First-principles data

Task: estimate the DFT-PBEsol result for AlCo8 (space group I4/mmm, no. 139) (spins alternating (001) planes).
Answer: calculated band gap E_g 0.00 eV

Q: What does DFT (r2SCAN) give for the (010) surface of In2TeMoO8 (space group Cmmm) (10.4 Å film) (remark: doubtful: the gap is so narrow that the bands may be crossed or inverted)?
A: The calculated band gap E_g is 0.11 eV.

Q: What does hybrid DFT (HSE06) give for CuRbS (space group I4/mmm, no. 139) (started as I4/mmm)?
A: The calculated band gap E_g is 2.63 eV.

Q: What does hybrid DFT (HSE06) give for IrRuSb5Te (space group C2/m, no. 12)?
A: The calculated band gap E_g is 0.22 eV.

Q: What does hybrid DFT (HSE06) give for CoSrRbH6 (space group F-43m, no. 216)?
A: The calculated band gap E_g is 4.32 eV.

Task: estimate the PBE0 result for Pb3BaTe4 (space group Cmmm, no. 65).
Answer: calculated band gap E_g 2.05 eV

Task: estimate the DFT (r2SCAN) result for TiAcO3Cl (space group C2/m, no. 12).
Answer: calculated band gap E_g 3.68 eV

Q: What does HSEsol give for Bi2CdMgNaK (space group Pmm2, no. 25)?
A: The calculated band gap E_g is 0.16 eV.

Task: estimate the SG4 result for Hg2CdMgSe4 (space group I-42m, no. 121) (+2% biaxial strain in the (110) plane) (remark: doubtful: the gap is so narrow that the bands may be crossed or inverted).
Answer: calculated band gap E_g 0.06 eV

Q: What does hybrid DFT (HSE06) give for ZnCd2HgMg4Sb16 (space group P1, no. 1)?
A: The calculated band gap E_g is 0.83 eV.

Q: What does DFT-PBEsol give for Co6Rh (space group C2/m, no. 12) (+1.5% biaxial strain in the (001) plane)?
A: The calculated band gap E_g is 0.00 eV.

Task: estimate the GW (G₀W₀@r²SCAN) result for RuGa3 (space group P42/mnm).
Answer: calculated band gap E_g 0.79 eV